Simulation summary

At the DFT (r2SCAN) level, ZrIn2Al (No. 139) shows an energy above hull of 54 meV/atom, a cohesive energy of 3.87 eV/atom, a states at Fermi level of 0.30 per eV per atom, an unenhanced Sommerfeld coefficient of 2.84 mJ/(mol K²) and a density of 7.00 g/cm³. At the DFT (r2SCAN) level, V23C6 (No. 225) shows an energy above hull of 17 meV/atom, a cohesive energy of 5.62 eV/atom, a states at Fermi level of 0.81 per eV per atom, an unenhanced Sommerfeld coefficient of 55.4 mJ/(mol K²) and a density of 6.28 g/cm³.